{"compound": "cubic Co3O4", "method": "DFT (LDA)", "volume of the unit cell [Å³]": 493.8, "number of formula units Z": 8, "volume per atom [Å³]": 8.818}
{"compound": "Fe8TiW3", "space_group": "P3m1, trigonal", "method": "EAM (force field)", "volume of the unit cell (Z = 1) [Å³]": 154.8}
{"compound": "AlBe2N5Si2", "space_group": "P21, monoclinic", "method": "DFT-r2SCAN", "volume of the unit cell [Å³]": 175.2, "number of formula units Z": 2, "volume per atom [Å³]": 8.760}
{"compound": "F6InKRb2", "space_group": "Fm-3m, cubic", "method": "MACE-MPA-0 (machine-learned potential)", "volume of the unit cell (Z = 4) [Å³]": 805.4}
{"compound": "BiCs2NaO3", "space_group": "P213, cubic", "method": "DFT-HSE06", "volume of the unit cell (Z = 4) [Å³]": 781.5}
{"compound": "ordered PbTe0.5S0.5", "space_group": "P4/mmm, tetragonal", "method": "DFT-r2SCAN", "volume of the unit cell (4 atoms) [Å³]": 123.8}
{"compound": "F10Ge3Hf", "space_group": "Pmmm, orthorhombic", "method": "AM05", "volume of the unit cell (Z = 1) [Å³]": 166.1}
{"compound": "FePt", "space_group": "R-3m, rhombohedral", "method": "EAM (force field)", "volume of the unit cell (hexagonal axes) [Å³]": 75.82, "number of formula units Z": 3}
{"compound": "HgSeTe2Zn2", "space_group": "P3m1, trigonal", "method": "PBEsol+U", "volume of the unit cell [Å³]": 167.4, "number of atoms in the cell": 6}
{"compound": "SnTe", "space_group": "R-3m", "method": "optB88-vdW", "volume of the unit cell (hexagonal axes, Z = 6) [Å³]": 434.7}
{"compound": "MoPt6Rh", "space_group": "C2/m, monoclinic", "method": "DFT-r2SCAN", "volume of the unit cell (16 atoms) [Å³]": 240.5}
{"compound": "Nb4Fe4Si7", "space_group": "I4/mmm", "method": "DFT-r2SCAN", "volume of the unit cell [Å³]": 792.6, "number of formula units Z": 4}